First-principles data

Compound, Space group, Method, Remark, Result
HgCu2SiS4, "I-42m, No. 121", DFT-HSE06, -, unit-cell volume (16 atoms) 312.0 Å³
Al7Cu2Pt5, "Cmmm, No. 65", DFT-PBEsol, -, unit-cell volume (Z = 2) 389.0 Å³
Al6OsFe8Si9, "P-1, No. 2", DFT-r2SCAN, -, unit-cell volume 589.4 Å³; number of formula units Z 2
GaAgMg2Ba, "I4mm, No. 107", MACE-MPA-0 (machine-learned potential), -, unit-cell volume (10 atoms) 266.9 Å³; volume per atom 26.69 Å³
Ni2CoPtSi2, "P3m1, No. 156", DFT-PBE, -, unit-cell volume 71.18 Å³; number of formula units Z 1
iron chromium sulfide, "Fd-3m, No. 227", DFT-PBEsol, not the ground state, unit-cell volume 917.8 Å³; number of formula units Z 8
Sn5Al2La5, "C2/m, No. 12", DFT-r2SCAN, -, unit-cell volume (24 atoms) 714.7 Å³
Al2Cd2Se3Te2, "P-3m1, No. 164", PBEsol+D3(BJ), -, unit-cell volume 234.7 Å³; number of atoms in the cell 9
Sc4Mo2Ga3C3, C2/c, DFT-r2SCAN, -, unit-cell volume (Z = 4) 730.6 Å³; volume per atom 15.22 Å³
ZrHfCN, "I-4m2, No. 119", PET-OMat-S (machine-learned potential), -, unit-cell volume (Z = 4) 197.5 Å³
VIn2NaF6, "R-3m, No. 166", r2SCAN+U, -, "unit-cell volume (hexagonal axes, Z = 3) 455.4 Å³"
GaAl3P3As, "Amm2, No. 38", DFT-PBEsol, -, unit-cell volume 335.7 Å³; number of formula units Z 2
SnAu4, "I4/m, No. 87", r2SCAN+SOC, -, unit-cell volume 184.3 Å³; number of atoms in the cell 10; volume per atom 18.43 Å³
Al3RhCa2, "P6_3/mmc, No. 194", PET-OMat-S (machine-learned potential), -, unit-cell volume 239.9 Å³; number of atoms in the cell 12; volume per atom 19.99 Å³
Ba2SbTaO6, "R-3, No. 148", DFT-PBEsol, -, "unit-cell volume (hexagonal axes, 30 atoms) 453.9 Å³"
PtPdTi, "P6_3/mmc, No. 194", DFT (LDA), -, unit-cell volume (Z = 2) 88.53 Å³
Ti2MgO4, "I4_1/a, No. 88", r2SCAN+U, -, unit-cell volume (Z = 4) 314.4 Å³; volume per atom 11.23 Å³
SrAlSiN3, P21, DFT-HSE06, -, unit-cell volume (Z = 2) 146.0 Å³
CdNiYSi2, "I-4m2, No. 119", MACE-MPA-0 (machine-learned potential), -, unit-cell volume 176.4 Å³; number of atoms in the cell 10; volume per atom 17.64 Å³
GaCsS2-mC16, -, DFT-r2SCAN, -, unit-cell volume 505.8 Å³; number of formula units Z 4
BaAt2, "P-3m1, No. 164", rev-vdW-DF2, -, unit-cell volume 162.1 Å³; number of atoms in the cell 3
InBiSr2O6, "R-3, No. 148", rev-vdW-DF2, -, unit-cell volume (hexagonal axes) 434.4 Å³; number of formula units Z 3; volume per atom 14.48 Å³
w-indium nitride, -, DFT-r2SCAN, -, unit-cell volume 62.36 Å³; number of formula units Z 2
CuBeS2, "P-4m2, No. 115", DFT-r2SCAN, -, unit-cell volume (Z = 1) 63.58 Å³
lead diselenide, "Pa-3, No. 205", r2SCAN+rVV10, -, unit-cell volume 370.0 Å³; number of formula units Z 4; volume per atom 30.83 Å³
B2 PtSc, -, PET-OMat-S (machine-learned potential), -, unit-cell volume 36.16 Å³; number of atoms in the cell 2
Au2YBaGe2, "P-3m1, No. 164", DFT-r2SCAN, -, unit-cell volume 145.9 Å³; number of formula units Z 1; volume per atom 24.32 Å³
Y3Sb2Se, "Immm, No. 71", DFT-r2SCAN, -, unit-cell volume 335.4 Å³; number of atoms in the cell 12; volume per atom 27.95 Å³
NiPdRu2SiGe3, "Pm, No. 6", PET-OMat-S (machine-learned potential), -, unit-cell volume 118.1 Å³; number of atoms in the cell 8
L12 Pd3Sn, Pm-3m, DFT-r2SCAN, -, unit-cell volume (4 atoms) 64.36 Å³
ScYbSb4, "Amm2, No. 38", PET-OMat-S (machine-learned potential), -, unit-cell volume (12 atoms) 307.8 Å³
Hf4CoGa, P4/nbm, DFT-r2SCAN, -, unit-cell volume 225.5 Å³; number of formula units Z 2